At the HSE level, Cu_i in melt-quenched amorphous AlN (mean over sites) (remark: this method missed its lab check in oxides; a learned potential made the glass; often inside a band) shows an unrelaxed charge transition level from E_VBM, +1 → +2 in the +1 geometry of -0.42 eV and a vertical trap depth below the conduction band edge for q = +1 → +2 of 3.96 eV.

According to HSE, Cu_i in melt-quenched amorphous SiO2 (mean over sites) (remark: this method missed its lab check; a learned potential made the glass; HSE06 spreads holes too much in silica) has an unrelaxed charge transition level from E_VBM, +2 → +1 in the +2 geometry of 2.19 eV, a vertical trap depth below the conduction band edge for q = +2 → +1 of 5.30 eV, an unrelaxed charge transition level from E_VBM, +1 → 0 in the +1 geometry of 6.97 eV, a vertical trap depth below the conduction band edge for q = +1 → 0 of 0.53 eV, an unrelaxed charge transition level from E_VBM, 0 → +1 in the 0 geometry of 3.33 eV and a vertical trap depth below the conduction band edge for q = 0 → +1 of 4.17 eV.

At the HSE level, O vacancy in amorphous Nb2O5 (mean over sites) (remark: this method missed its lab check; a learned potential made the glass; only 2 of 6 sites gave a value) shows an unrelaxed charge transition level from E_VBM, 0 → +1 in the 0 geometry of 2.35 eV and a vertical trap depth below the conduction band edge for q = 0 → +1 of 1.97 eV.

At the HSE level, Bi on Si's site in amorphous Si2N2O (mean over sites) (remark: this method missed its lab check in oxides; a learned potential made the glass; only 1 of 6 sites gave a value) shows an unrelaxed charge transition level from E_VBM, -1 → 0 in the -1 geometry of 0.34 eV and a vertical trap depth below the conduction band edge for q = -1 → 0 of 4.28 eV.

According to HSE, H_i in melt-quenched amorphous Ga2O3 (mean over sites) (remark: this method missed its lab check; a learned potential made the glass) has an unrelaxed charge transition level from E_VBM, -1 → 0 in the -1 geometry of 0.44 eV and a vertical trap depth below the conduction band edge for q = -1 → 0 of 3.31 eV.

According to HSE, C_i in melt-quenched amorphous Si4N2O5 (mean over sites) (remark: this method missed its lab check in oxides; a learned potential made the glass; HSE06 spreads holes too much in silica) has an unrelaxed charge transition level from E_VBM, 0 → -1 in the 0 geometry of 5.39 eV, a vertical trap depth below the conduction band edge for q = 0 → -1 of 0.14 eV, an unrelaxed charge transition level from E_VBM, -1 → 0 in the -1 geometry of 1.96 eV, a vertical trap depth below the conduction band edge for q = -1 → 0 of 3.57 eV, an unrelaxed charge transition level from E_VBM, -2 → -1 in the -2 geometry of 2.79 eV and a vertical trap depth below the conduction band edge for q = -2 → -1 of 2.66 eV.

According to HSE, Si_Al in melt-quenched amorphous Zr2Al2O7 (mean over sites) (remark: this method missed its lab check; a learned potential made the glass; only 3 of 6 sites gave a value) has an unrelaxed charge transition level from E_VBM, -1 → 0 in the -1 geometry of 1.70 eV and a vertical trap depth below the conduction band edge for q = -1 → 0 of 3.65 eV.

At the HSE level, N_i in melt-quenched amorphous InGaZnO4 (mean over sites) (remark: this method missed its lab check; a learned potential made the glass; only 2 of 6 sites gave a value) shows an unrelaxed charge transition level from E_VBM, -2 → -3 in the -2 geometry of 3.70 eV and a vertical trap depth below the conduction band edge for q = -2 → -3 of -1.06 eV.